When C$_{14}$H$_{18}$Br$_2$HgN$_2$ (space group P-1) is calculated with r2SCAN+rVV10, the minimum hydrogen–carbon bond distance d$_{min}$ is 1.09 angstrom, the minimum nitrogen–carbon bond distance d$_{min}$ is 1.33 angstrom, the nearest-neighbour C–C distance is 1.39 angstrom, the minimum nitrogen–mercury bond distance d$_{min}$ is 2.41 angstrom and the minimum mercury–bromine bond distance d$_{min}$ is 2.51 angstrom.

When zircon-type lutetium vanadate (calculated at 600 K) is calculated with DFT-r2SCAN, the median mean free path Λ of thermal energy carriers is 12 nm, the median group velocity of heat-carrying phonons is 2.8 km s⁻¹ and the median relaxation time of heat-carrying phonons is 3.5 ps.

We ran DFT-r2SCAN on Cs$_2$YbFe(CN)$_6$ (space group Fm-3m) and found that its electron occupation of the 3d subshell per iron atom is 6.8, its centroid of the occupied Fe 3d PDOS (E$_{VBM}$ = 0) is -4.73 eV, its electron occupation of the 2p subshell per carbon atom is 2.4, its centroid of the occupied C 2p PDOS (E$_{VBM}$ = 0) is -7.03 eV, its electron occupation of the 2p subshell per nitrogen atom is 3.7 and its centroid of the occupied N 2p PDOS (E$_{VBM}$ = 0) is -6.78 eV.

We ran r2SCAN+U+rVV10 on Tl2VHCl6 (space group P2_1/c) and found that its electron occupation of the 6s subshell per thallium atom is 2.0, its centroid of the occupied Tl 6s PDOS (E$_{VBM}$ = 0) is -3.24 eV, its electron occupation of the 6p subshell per thallium atom is 0.7, its electron occupation of the 3d subshell per vanadium atom is 3.4, its centroid of the occupied V 3d PDOS (E$_{VBM}$ = 0) is -1.88 eV and its electron occupation of the 1s subshell per hydrogen atom is 0.5.

We ran optB88-vdW on KRbCaZn2Se4 (space group Cm) and found that its theoretical minimum vertical band gap is 1.716 eV.

When a Li interstitial defect (Li$_{i}$) in rocksalt calcium monoselenide is calculated with r2SCAN+rVV10 with HSE06 band edges, the charge-state transition level (+1/0) referenced to the VBM is 2.92 eV and the charge-state transition level (+1/0) under the CBM is 0.05 eV.

When intermetallic Ru$_2$Rh$_3$Pt$_3$ (space group Immm) is calculated with DFT-r2SCAN, the mean atomic volume is 14.2 Å³/atom.

We ran DFT-r2SCAN on intermetallic BaMgIn$_2$Al (space group I-4m2) and found that its minimum indium–aluminum bond distance d$_{min}$ is 2.89 angstrom, its minimum magnesium–indium bond distance d$_{min}$ is 2.89 angstrom and its minimum barium–indium bond distance d$_{min}$ is 3.66 angstrom.

When intermetallic Ru$_4$CoCu$_3$Al$_8$ (space group Amm2) is calculated with DFT-PBEsol, the E$_{form}$ is -0.53 eV/atom.

We ran DFT (LDA) on TaNiGa (space group P-6m2) and found that its theoretical electronic band gap is 0.00 eV.

When C13H15NOS2 (space group P21) is calculated with r2SCAN+rVV10 shifted to the HSE06 gap, the b-axis refractive index at 589 nm is 1.80, the refractive index for 589 nm light polarised at an angle of 45° to the a-axis is 1.83 and the principal refractive index at 589 nm (axis inclined 39° to c) is 1.92.

When AuSn$_3$Se$_2$ (gold tin selenide) (space group I4/mmm) is calculated with r2SCAN+rVV10, the N(E$_F$) including spin-orbit coupling is 0.28 per eV per atom.